formula & space group & case & method & remark & result \\
\hline
SnGeSe2 & Cm & - & HSE06 hybrid DFT & doubtful: it includes the strain energy of another functional's geometry & energy of mixing from GeSe and SnSe in the I4/m structure 8.077 meV/atom \\
ordered Mg0.2Cd0.8S & I-4 & - & r2SCAN+rVV10 & - & nearest neighbours (Mg–S) 2.44 Å; nearest neighbours (Cd–S) 2.53 Å \\
C10H16Ag2I4N4 & P-1 & - & r2SCAN+rVV10 & - & energy above hull 193 meV/atom; cohesive energy 4.19 eV/atom; density 3.20 g/cm³; formation energy with spin-orbit coupling -0.137 eV/atom \\
interface between Ni(111) and orthorhombic perovskite-structured NaTaO3(001) & - & - & r2SCAN+rVV10 with HSE06 band edges & - & electron barrier 0.39 eV \\
Ba2Au3As & Fmmm & - & r2SCAN meta-GGA & - & shear modulus 20.0 GPa; Young's modulus 53.3 GPa; Poisson ratio 0.33; density 9.26 g/cm³; hydrostatic bulk modulus 51.8 GPa; universal anisotropy index 0.30 \\
Cs2AgCoCl6 & P-3m1 & - & DFT (PBEsol) & - & volume 27.8 Å³ per atom \\
Hf2NiAl3 & P6_3/mmc & neutral point defect Al_Ni, 36 atoms per supercell, pure elements as reference & DFT (PBEsol) & - & defect formation energy 0.45 eV \\
monoclinic ZrO2 & P21/c & Ca on Zr's site next to Sc on Zr's site & HSE06 hybrid DFT & the host may rearrange around Ca_Zr–Sc_Zr(-1) & transition level above valence band (-1/-3) 1.62 eV; transition level below conduction band (-1/-3) 3.59 eV \\
Pd72Si23As & P1 & - & r2SCAN meta-GGA & - & volume 14.6 Å³ per atom \\
Si0.245Ge0.755 & Fd-3m & random alloy & HSE06 hybrid DFT & - & calculated band gap with spin-orbit coupling 0.97 eV; calculated least direct gap 1.59 eV; calculated gap bowing 0.20 eV \\
sodium indium tungstate (NaInW2O8) & P2/c & - & r2SCAN meta-GGA & - & elastic constant (C11) 131 GPa; elastic constant (C12) 60.3 GPa; elastic constant (C13) 64.8 GPa; elastic constant (C22) 147 GPa; elastic constant (C23) 60.5 GPa; elastic constant (C33) 216 GPa \\
TaTi4S7Se3 & P3m1 & - & r2SCAN+D3(BJ) & - & energy of formation -1.43 eV per atom \\
ordered AlAs0.5Sb0.5 & P-4m2 & - & DFT (PBEsol) & - & bulk modulus 62 GPa \\
Sb2Te3 & P-3c1 & - & r2SCAN+D4 & - & net moment 0.00 μB per atom \\
Ca2LaIr & Pnma & (001) surface, 9.8 Å film & DFT (PBEsol) & - & density of states within about 0.2 eV of the Fermi level 0.763 states/eV per atom \\
GdMgZn2N16H32Cl8 & C2/m & - & r2SCAN+rVV10 & - & bulk modulus 23 GPa \\
rutile tin dioxide & - & conduction electrons & PBEsol on HSE06 bands & - & highest phonon energy 92 meV \\
MnAlF7 & C222_1 & - & r2SCAN+U & - & energy of formation -3.04 eV per atom \\
ordered ZnSe0.75Te0.25 & Pmm2 & neutral point defect v_Se (site 1 of 2), 32-atom host supercell & GW (G₀W₀@r2SCAN) & - & calculated widest gap near the Fermi level 2.582 eV; calculated gap between filled and empty levels 2.582 eV \\
RhSn2 & Fm-3m & - & r2SCAN meta-GGA & - & energy of formation -0.41 eV per atom \\
MnCr2TiO6 & R3 & - & r2SCAN+U shifted to the HSE06 gap & - & refractive index at 589 nm (across c) 2.44; refractive index at 589 nm (along c) 2.40 \\
RbCrP2Se4S3 & C2 & - & r2SCAN+rVV10 & - & energy of formation -0.61 eV per atom \\
Ba2MgS3 & Pnma & - & r2SCAN+rVV10 & - & shear modulus 27.2 GPa; Young's modulus 68.7 GPa; Poisson ratio 0.26; density 3.99 g/cm³; hydrostatic bulk modulus 47.6 GPa; universal anisotropy index 0.13 \\
Cu2HfTeSeS & C2/m & evaluated at temperature T = 300 K & r2SCAN meta-GGA & - & lattice thermal conductivity within one 100 nm grain (a) 1.1 W/(m K); lattice thermal conductivity within one 100 nm grain (b) 2.9 W/(m K); lattice thermal conductivity within one 100 nm grain (c) 0.79 W/(m K) \\